SCAN run on MoAs2 [P-6m2] finished: volume of the unit cell (Z = 1) = 56.28 Å³, volume per atom = 18.76 Å³